According to DFT-PBEsol, Sc3Ir2Cd3 [P-62m, No. 189] has a unit cell volume (Z = 1) of 151.3 Å³.

According to DFT-PBEsol, Ti3C2V [P6_3/mmc, No. 194] has a unit cell volume (12 atoms) of 143.8 Å³ and a volume per atom of 11.98 Å³.

According to DFT-PBEsol, InTiGa2 [P4/mmm, No. 123] has a unit cell volume of 68.31 Å³, a number of formula units Z of 1 and a volume per atom of 17.08 Å³.

According to DFT-r2SCAN, V2MoGe [P4_2/mmc, No. 131] has a unit cell volume of 111.1 Å³ and a number of formula units Z of 2.

At the DFT-HSE06 level, KNaAg2Se2 [P-3m1, No. 164] shows a unit cell volume (6 atoms) of 150.9 Å³.

At the DFT-PBE level, Cu2Co2N [P4/mmm, No. 123] shows a unit cell volume of 54.97 Å³ and a number of atoms in the cell of 5.

According to DFT-PBE, WCrO4 [Cmmm, No. 65] (remark: doubtful: the cell's symmetry or starting geometry may have kept it from a lower structure) has a unit cell volume (12 atoms) of 128.4 Å³.

According to PET-OMat-S (machine-learned potential), ScInAlN3 [Imm2, No. 44] has a unit cell volume (Z = 2) of 132.8 Å³.